Calculated properties

monoclinic Ag4Ga4SeSTe6 (Pm, no. 6), constrained to the In4Ga4SeSTe6 lattice; DFT-LDA; calculated VBM–CBM gap 0.0 eV
tetragonal MoCo4Al5 (P4/mmm, no. 123), ε_biax = +1.2% in the (001) plane; r2SCAN meta-GGA; calculated VBM–CBM gap 0.0 eV
Ta2W3Co4 (P-3m1); HISS; calculated VBM–CBM gap 0.0 eV
monoclinic CsBiBrF3 (C2/m, no. 12); r2SCAN meta-GGA; calculated VBM–CBM gap 4.3 eV
orthorhombic Rb2Li2ZrSe4 (C222, no. 21); HSE06 hybrid DFT; calculated VBM–CBM gap 3.2 eV
base-centered orthorhombic (BCO) NiTi, -1.5% biaxial strain in (001), no Poisson relaxation; TM; calculated VBM–CBM gap 0.0 eV [measured: unstrained NiTi (phase not stated): band gap = 0 eV (metallic, no gap)]
LaY2Al5O12 (I41/acd); HSE06 hybrid DFT; calculated VBM–CBM gap 5.9 eV
tetragonal Ba2MgS2Br2 (I4/mmm, no. 139), +3.6% biaxial strain in (001), no Poisson relaxation; DFT (PBEsol); calculated VBM–CBM gap 2.6 eV
CaIrO3-type aluminium oxide; DSH; calculated VBM–CBM gap 8.0 eV [measured: Al2O3 (phase not stated): band gap = 8.8 eV (approximate)]
monoclinic Cu6GaAl3 (P2_1/m, no. 11); r2SCAN meta-GGA; calculated VBM–CBM gap 0.0 eV
triclinic Ba4Ra2As3I3 (P-1, no. 2); N12-SX; calculated VBM–CBM gap 1.9 eV
trigonal Li2PdBr6 (P-31m, no. 162); HSE06 hybrid DFT; calculated VBM–CBM gap 2.0 eV
monoclinic K2HfGe2O7 (C2/c, no. 15); HSE06 hybrid DFT; calculated VBM–CBM gap 5.9 eV
tetragonal CsLaSe4 (P4/nbm, no. 125); HSE06 hybrid DFT; calculated VBM–CBM gap 1.6 eV
triclinic C15H7F3N2OS (P-1, no. 2); HSE06 hybrid DFT; calculated VBM–CBM gap 3.7 eV
Ti2Mn2Ir2GaSi (P-4m2); r2SCAN meta-GGA; calculated VBM–CBM gap 0.0 eV